Calculated properties

| compound | space group | functional | result | experimental value |
|---|---|---|---|---|
| WSe2 (tungsten diselenide) | #187 | r²SCAN+rVV10 | energy above hull 5 meV/atom; cohesive energy 5.21 eV/atom; density 9.07 g/cm³; formation energy with spin-orbit coupling -0.584 eV/atom | WSe2 (2H, P63/mmc): density = 9.35 g/cm³; WSe2 (P63/mmc): cohesive energy = 5.13 eV per atom (heats of formation), formation enthalpy = -185.3 kJ/mol (298 K) |
| Na3La2YS6 | #12 | r2SCAN | energy above hull 7 meV/atom; cohesive energy 4.87 eV/atom; density 3.53 g/cm³ | - |
| Na2SrTa2O7 | #139 | r2SCAN | energy above hull 16 meV/atom; cohesive energy 6.27 eV/atom; density 6.31 g/cm³; formation energy with spin-orbit coupling -2.952 eV/atom | - |
| AgSnO(AsO4) | #15 | r2SCAN | energy above hull 2 meV/atom; cohesive energy 4.22 eV/atom; density 6.03 g/cm³; formation energy with spin-orbit coupling -1.319 eV/atom | - |